DFT results

DFT-LDA run on Br2 K2 O1 Rb2(001) slab (I4/mmm, tetragonal), 8.6-Å-thick slab finished: valence band maximum below the vacuum level = 2.47 eV
r2SCAN meta-GGA run on Cu3 La1 Y1 (Cmcm, orthorhombic) finished: imaginary part of the interband dielectric function at 3 eV = 8.4, imaginary part of the interband dielectric function at 5 eV = 4.6
DFT (PBEsol) run on weberite-type Gd3NbO7 (C222_1, orthorhombic), at 10 GPa finished: magnetic moment per atom = 1.91 μB/atom
r2SCAN meta-GGA run on F7 Na2 Nb1 (C2/c, monoclinic) finished: Nb NQCC (absolute value) = 45.4 MHz, highest NQR transition frequency for Nb = 7.06 MHz
r²SCAN+rVV10 run on Fr3 Se2 Te2 (P-1, triclinic) finished: Te 5s electron count per atom (filled states) = 1.9, Te 5s-band center vs. EF (occupied states) = -10.63 eV, Te 5p electron count per atom (filled states) = 4.5, Te 5p-band center vs. EF (occupied states) = -1.99 eV, Se 4p electron count per atom (filled states) = 4.7, Se 4p-band center vs. EF (occupied states) = -1.88 eV
r2SCAN meta-GGA run on Ag1 Ca2 Cu1 (Amm2, orthorhombic) finished: electric field gradient Vzz at Cu = -2.65 ×10²¹ V/m², asymmetry parameter of the electric field gradient at Cu = 0.87, Cu NQCC (absolute value) = 14.1 MHz, highest NQR transition frequency for Cu = 7.89 MHz, electric field gradient Vzz at Ag = 5.64 ×10²¹ V/m², asymmetry parameter of the electric field gradient at Ag = 0.93
r2SCAN meta-GGA run on Cu1 Ge4 Pd3 Sr2 (P-4m2, tetragonal) finished: mean Bader atomic volume of strontium = 18.2 Å3, mean Bader atomic volume of palladium = 20.7 Å3, mean Bader atomic volume of copper = 15.8 Å3, mean Bader atomic volume of germanium = 20.4 Å3
r2SCAN meta-GGA run on Bi2 O6 Se1(011) slab (Ccce, orthorhombic), terminated by O over Bi finished: shift of the outer O atoms toward the vacuum, relative to the slab midplane = -0.03 angstrom
r²SCAN with HSE06 band edges run on B3 O6 Y1 (Ibam, orthorhombic), interstitial hydrogen (H_i), under the most favorable growth conditions for the defect (remark: further charges may be stable) finished: formation energy E_f of the defect with charge +1 for a Fermi level at the top of the valence band = -1.50 eV, formation energy E_f of the defect with charge -1 for a Fermi level at the top of the valence band = 5.53 eV
HSE06 hybrid DFT run on As4 Ga1 In5 N2 (Cm, monoclinic) finished: theoretical bandgap = 0.00 eV
r²SCAN+rVV10 run on Ag2 Cl4 Li1 Rb1 (I222, orthorhombic) finished: ρ_calc = 3.83 g/cm3, signed distance to the hull of all other phases (positive above) = 22 meV per atom, cohesive energy = 3.17 eV atom⁻¹
HSE06+D3 run on In1 Na1 Te2 (I4/mcm, tetragonal) finished: theoretical bandgap = 1.29 eV